With r²SCAN, we obtain for VMnIrNi [Pmmm] (uniaxially strained by +2% along [100]) (remark: doubtful) a d<sub>max</sub> from Ir to its first coordination shell of 2.663 Å and a ⟨ε<sub>⊥</sub>⟩ of -0.685 %.